In3Te2(0001) (R-3m) | RPBE | adsorption energy of COOH by RPBE 0.48 eV